Simulation summary

crystal & functional & remark & result \\
\hline
amorphous Zr59B25Ti16 & r2SCAN & a learned potential made the glass & harmonic heat capacity (100 K) 0.206 J/(g K); harmonic heat capacity (150 K) 0.266 J/(g K); harmonic heat capacity (200 K) 0.302 J/(g K); harmonic heat capacity (250 K) 0.325 J/(g K); harmonic heat capacity (300 K) 0.340 J/(g K); harmonic heat capacity (400 K) 0.358 J/(g K) \\
amorphous Hf83Al17 oxide & r2SCAN+rVV10 & a learned potential made the glass & harmonic heat capacity (500 K) 0.351 J/(g K); harmonic heat capacity (600 K) 0.364 J/(g K) \\
amorphous Hf$_{0.5}$Si$_{0.23}$Lu$_{0.16}$Al$_{0.11}$O$_{1.865}$ & r2SCAN+rVV10 & a learned potential made the glass & harmonic heat capacity (500 K) 0.394 J/(g K); harmonic heat capacity (600 K) 0.411 J/(g K) \\
amorphous As$_{31}$Se$_{58}$Te$_{11}$ & r2SCAN+rVV10 & a learned potential made the glass & harmonic heat capacity (100 K) 0.217 J/(g K); harmonic heat capacity (150 K) 0.254 J/(g K); harmonic heat capacity (200 K) 0.272 J/(g K); harmonic heat capacity (250 K) 0.281 J/(g K); harmonic heat capacity (300 K) 0.287 J/(g K); harmonic heat capacity (400 K) 0.293 J/(g K) \\